According to Boltzmann equation in r²SCAN+U, Cu11 Nb6 O26 (#2) (remark: without scattering by spins) has a κ_lat anisotropy ratio (max/min) at room temperature from BTE calculations using r2SCAN with a Hubbard U correction of 1.51, a lattice thermal conductivity along the least conductive direction at room temperature (BTE, r2SCAN+U) of 2.43 W m-1 K-1 and an isotropically averaged lattice contribution to the thermal conductivity at room temperature (DFT+U, r2SCAN functional) of 3.08 W m-1 K-1.
According to Boltzmann equation in r²SCAN+U, AgCuO2 (P63/mmc) (remark: without scattering by spins) has a κ_lat anisotropy ratio (max/min) at room temperature from BTE calculations using r2SCAN with a Hubbard U correction of 1.14, a lattice thermal conductivity along the least conductive direction at room temperature (BTE, r2SCAN+U) of 33.45 W m-1 K-1 and an average lattice thermal conductivity at room temperature from the Boltzmann transport equation with r2SCAN+U of 35.05 W m-1 K-1.